DFT results

When F substituting for O (F_O) in BaGe2O5 (barium digermanate) (#64) is calculated with the study of a defect in HSE06 (with r²SCAN's lattice and size correction), the donor level below the CBM (HSE06) is 0.43 eV, the E_A − E_VBM of the defect (HSE06) is 3.53 eV and the deepest defect level from the nearest band edge (HSE06) is 0.43 eV. When a P vacancy (V_P) in BaSiP2 (#15) is calculated with a hydrogen-like model (on r²SCAN's band mass) (remark: a hydrogen-like estimate), the donor level below the CBM (HSE06) is 0.01 eV.